compound  functional  remark  result
F-43m AlAs(110) on Pnma LaScO3(100)  r2SCAN+rVV10  -  separation work 1.93 J m⁻²; shortest interfacial contact distance 1.78 Å; interface dipole barrier 1.83 eV
MoB (112)/NiAl (110) interface  r2SCAN+rVV10  -  ideal work of separation (W_sep) 3.49 J m⁻²; work of adhesion (capped at twice the metal surface energy) 3.49 J m⁻²; contact angle θ 41 deg; equilibrium interfacial distance d0 1.62 Å
P-31m BaSb2O6(11-20) on P63/mmc SrAgP(10-12)  r2SCAN+rVV10  -  separation work 1.58 J m⁻²; shortest interfacial contact distance 1.64 Å; interface dipole barrier 1.33 eV
BaHI (001) with a GeS (001) overlayer  r2SCAN+rVV10  -  separation work 0.149 J m⁻²; shortest interfacial contact distance 3.62 Å; interface dipole barrier -0.0126 eV
rhombohedral Al2O3 (01-12) with a MgSiN2 (010) overlayer  r2SCAN+rVV10  -  separation work 3.48 J m⁻²; shortest interfacial contact distance 1.73 Å; interface dipole barrier -0.397 eV
Ca2Ge (001) with a BeO2H2 (011) overlayer  r2SCAN+rVV10  -  separation work 0.757 J m⁻²; shortest interfacial contact distance 2.06 Å; interface dipole barrier -0.635 eV
P63/mmc WSe2(0001) on Fm-3m CaF2(111)  r2SCAN+rVV10  -  separation work 0.25 J m⁻²; shortest interfacial contact distance 3.18 Å; interface dipole barrier 0.00 eV
LiCl (001)/V (110) interface  r2SCAN+rVV10  this method failed a lab check: a work of adhesion's change between two substrates  ideal work of separation (W_sep) 0.44 J m⁻²; work of adhesion (capped at twice the metal surface energy) 0.44 J m⁻²; contact angle θ 148 deg
HfN (100) with a Pd (100) overlayer  r2SCAN+rVV10  -  separation work 3.78 J m⁻²; shortest interfacial contact distance 2.22 Å; contact potential difference Φ(Pd) − Φ(HfN) 2.96 eV
VS4 (010) with an Al (110) overlayer  r2SCAN+rVV10  this method failed a lab check: work of separation  separation work 1.45 J m⁻²
Cu2O (110) with an AlInAs2 (100) [zincblende (110)] overlayer  r2SCAN+rVV10  -  separation work 1.66 J m⁻²; shortest interfacial contact distance 1.75 Å; interface dipole barrier 0.65 eV
Fm-3m TbN(100) on P4mm BaTiO3(100)  r2SCAN+rVV10  -  separation work 1.66 J m⁻²; shortest interfacial contact distance 1.96 Å; interface dipole barrier -1.71 eV
K2PtCl6 (100) with a TaB2 (10-12) overlayer  r2SCAN+rVV10  this method failed a lab check: work of separation  separation work 2.20 J m⁻²
polar orthorhombic hafnia-structured ZrO2 (210)/Cr (110) interface  r2SCAN+rVV10  this method failed a lab check: a work of adhesion's change between two substrates  ideal work of separation (W_sep) 1.58 J m⁻²; work of adhesion (capped at twice the metal surface energy) 1.58 J m⁻²; contact angle θ 120 deg
Bi2MoO6 (100) with a tetragonal BaTiO3 (110) overlayer  r2SCAN+rVV10  -  separation work 1.93 J m⁻²; shortest interfacial contact distance 1.96 Å; interface dipole barrier -0.65 eV
Ge3N4 (10-10) with a Na2Te (110) overlayer  r2SCAN+rVV10  -  separation work 1.21 J m⁻²; shortest interfacial contact distance 2.13 Å; interface dipole barrier -1.04 eV
BL HfZrSe4  r2SCAN+rVV10  this method failed a lab check: work of separation  interfacial work of separation 0.287 J m⁻²
ScAlN2 (110) [wurtzite (10-10)] with a TbAs (100) overlayer  r2SCAN+rVV10  this method failed a lab check: work of separation  separation work 1.20 J m⁻²
I4/mmm SrO2(001) on Fd-3m Ca2Ta2O7(110)  r2SCAN+rVV10  -  separation work 0.832 J m⁻²; shortest interfacial contact distance 2.10 Å; interface dipole barrier -0.356 eV
Pt (100) with an Y3Ge5 (001) overlayer  r2SCAN+rVV10  -  separation work 4.85 J m⁻²; shortest interfacial contact distance 2.42 Å; contact potential difference Φ(Y3Ge5) − Φ(Pt) -1.53 eV
monoclinic Ga2O3 (100) with a ZnAl2Te4 (100) overlayer  r2SCAN+rVV10  -  separation work 0.185 J m⁻²; shortest interfacial contact distance 3.16 Å; interface dipole barrier -0.324 eV
Fm-3m LaP(100) on P42/mnm TiO2(100)  r2SCAN+rVV10  -  separation work 0.583 J m⁻²; shortest interfacial contact distance 2.50 Å; interface dipole barrier -1.20 eV
SrZn2P2 (10-11) with a SrNbO3 (010) overlayer  r2SCAN+rVV10  this method failed a lab check: work of separation  separation work 1.27 J m⁻²
BP (111)B with a LaGa2 (0001) overlayer  r2SCAN+rVV10  this method failed a lab check: work of separation  separation work 2.78 J m⁻²
Nb3B2 (110) with a Sn (101) overlayer  r2SCAN+rVV10  -  separation work 3.20 J m⁻²; shortest interfacial contact distance 2.92 Å; contact potential difference Φ(Sn) − Φ(Nb3B2) -0.634 eV
BaO2 (001) with a CaF2 (110) overlayer  r2SCAN+rVV10  -  separation work 0.882 J m⁻²; shortest interfacial contact distance 2.28 Å; interface dipole barrier -0.352 eV
P63/mmc Ta3AlC2(0001) on Fm-3m Al(110), fit 3  r2SCAN+rVV10  -  separation work 3.84 J m⁻²; shortest interfacial contact distance 2.68 Å; contact potential difference Φ(Ta3AlC2) − Φ(Al) 0.857 eV